Simulation summary

Within HSE06 hybrid DFT, the point defect P(Sn) in chalcopyrite CdSnP2 (remark: further charges may be stable) is found to have a transition level above valence band (+1/0) of 1.20 eV and a transition level below conduction band (+1/0) of 0.00 eV.